Computed values

compound & space group & case & theory & remark & top optical phonon [cm-1] \\
\hline
YNbO₂(SeO₃)₂ & Cmce, no. 64 & - & r²SCAN & has imaginary modes; without LO-TO splitting & 951 \\
Na₂Cu₂SSe & Amm2, no. 38 & - & r²SCAN & without LO-TO splitting & 421 \\
La₄CuAg₂In & R3̄m, no. 166 & - & PET-MAD-S 1.6 (machine-learned potential) & without LO-TO splitting & 123 \\
K2Ca2(CO3)3 & R3 & - & r²SCAN & without LO-TO splitting & 1496 \\
Cd₂ZnSeTe₂ & Cm, no. 8 & - & PET-MAD-S 1.6 (machine-learned potential) & without LO-TO splitting & 202 \\
Au6LiAg & Cmmm & +1.5% uniaxial strain along [010] & MACE-MPA-0 (machine-learned potential) & without LO-TO splitting & 238 \\
In₂BiSbS₂ & Cm, no. 8 & -2% uniaxial strain along [010] & HSE06+D3(BJ) & without LO-TO splitting & 285 \\
SrAl₂S₄ & Cccm, no. 66 & - & r²SCAN & without LO-TO splitting & 523 \\
Y₆N₅F & C2/m, no. 12 & - & SevenNet-0 (machine-learned potential) & without LO-TO splitting & 397 \\
Y₃RuAl₃Sn₂ & P6̄2m, no. 189 & - & PBEsol & without LO-TO splitting & 348 \\
CuInSSe & I2₁2₁2₁, no. 24 & -0.75% uniaxial strain along [001] & PBEsol & without LO-TO splitting & 299 \\
BaPdCdGa & R3m, no. 160 & on the lattice of BaPdInGa & PET-MAD-S 1.6 (machine-learned potential) & without LO-TO splitting & 170 \\